Within r2SCAN+rVV10, TbRbS2 (#166) is found to have a vibrational free energy (50 K) of 29 meV/atom, a vibrational free energy (100 K) of 24 meV/atom, a vibrational free energy (200 K) of 3 meV/atom, a vibrational free energy (298 K) of -29 meV/atom, a vibrational free energy (600 K) of -170 meV/atom and a vibrational free energy (1000 K) of -417 meV/atom.
CrRb2I6 (#225) was studied in hybrid DFT (HSE06), where its theoretical band gap equals 0.0 eV.
P-site C in LaSiP3 (#14) (Wyckoff 4e, x = 0.16, y = 0.06, z = 0.46) was studied in r2SCAN with HSE06 band edges (remark: further charges may be stable), where its emission width at 300 K (hole capture at charge -1) equals 0.27 eV.
Within DFT (r2SCAN), Al3Y3Ge2 (#63) is found to have a colour CIELAB (L*) of 77, a colour CIELAB (a*) of 1, a colour CIELAB (b*) of 1 and a colour CIELAB (C*) of 2.
Within Stillinger-Weber (force field), Zn3Se2Te (#157) is found to have a volume of 25 Å³ per atom.
Within r2SCAN+rVV10, columbite MgNb2O6(100)/orthorhombic LaYO3(110) is found to have a work of separation of 1.56 J/m², a shortest distance across of 1.93 Å and an interface dipole of 0.94 eV.
Within r2SCAN + spin-orbit coupling, hole carriers in Bi2ZnCa2 (#36) (remark: The undoped crystal's own electrons and holes change the coefficient by 10 μV/K or more up to 10¹⁹ per cm³ at 300 K, up to 10²⁰ at 600 K and up to 10²⁰ at 900 K, and the second set's often at heavier doping and lower temperature too. Those values, of which some even have their sign reversed, hang on the overlap, and on giving electrons and holes the same relaxation time. r2SCAN can close a real gap. HSE06 gives these bands no gap) is found to have a Seebeck coefficient at 600 K (doping 1e+18 per cm³) of -19 μV/K, a Seebeck coefficient at 600 K (doping 1e+19 per cm³) of -11 μV/K, a Seebeck coefficient at 600 K (doping 1e+20 per cm³) of 55 μV/K and a Seebeck coefficient at 600 K (doping 1e+21 per cm³) of 31 μV/K.
Within DFT (PBEsol), zinc-blende GaN (F-43m) (temperature: 300, grain: 20) is found to have a lattice thermal conductivity in its best direction at 300 K by the Boltzmann equation in PBEsol of 215.56 W/(m K), a mean lattice thermal conductivity with one isotope of each element at 300 K by the Boltzmann equation in PBEsol of 303.99 W/(m K), a share of the heat-carrying phonons' scattering that is by four-phonon collisions at 300 K by the Boltzmann equation in PBEsol of 6.7 %, a free path beyond which half of the heat is carried at 300 K by the Boltzmann equation in PBEsol of 282.8 nm, a lattice thermal conductivity along a at 300 K by the Boltzmann equation in PBEsol of 215.56 W/(m K) and a lattice thermal conductivity along b at 300 K by the Boltzmann equation in PBEsol of 215.56 W/(m K). As measured, GaN (P63mc) has a thermal conductivity of 2 W/(cm K) (single crystal, 1e+18 carriers per cm³, in the basal plane, 298 K, n-type, laser flash).